First-principles data

Compound & Space group & Case & Theory & Remark & Specific surface energy [J/m²] \\
\hline
CaSnSe2(10-14) & R-3m & - & r2SCAN+rVV10 & - & 0.41 \\
ordered In1.5Ga0.5O3(120) & Pna21 & - & DFT-r2SCAN & - & 1.34 \\
La3Ga2Ge4(001) & C2/m & 8.5 Å film & DFT-HSE06 & doubtful: it includes the strain energy of another functional's geometry & 0.61 \\
rubidium indium pyrophosphate(100) & P21/c & terminated by O over O and PO & DFT-r2SCAN & - & 0.66 \\
Sr2Sb2Te(101) & I4/mmm & 8.3 Å film & DFT-r2SCAN & - & 0.37 \\
low-temperature Mn4Al11(10-2) & - & - & DFT-r2SCAN & - & 1.54 \\
Li7CuGa8S16 & P-4 & (111) surface & r2SCAN+rVV10 & - & 0.73 \\
Cs3P7(120) & P41 & - & DFT-r2SCAN & perhaps lowered by a distortion & 0.17 \\
BaB2S4(010) & Cc & - & r2SCAN+rVV10 & - & 0.33 \\
Zr9Mo4B(0001) & P63/mmc & - & DFT-r2SCAN & - & 2.28 \\
Rb4NaTa5O15(011) & Pm & - & DFT-r2SCAN & - & 0.92 \\
Y5Ge3N(10-11) & P63/mcm & - & r2SCAN+rVV10 & - & 1.50 \\
orthorhombic iron tetraboride(010) & - & 5.3 Å film & DFT (LDA) & doubtful: it includes the strain energy of another functional's geometry & 4.35 \\
Sr2NiRh2(010) & Cmce & - & DFT-r2SCAN & - & 0.70 \\
ordered LaIn0.5Ga0.5(110) & P4/mmm & 10.7 Å film & PBEsol+D3(BJ) & doubtful: it includes the strain energy of another functional's geometry & 1.28 \\
Zr4NiGe(321) & I422 & no spin & DFT-PBEsol & - & 2.00 \\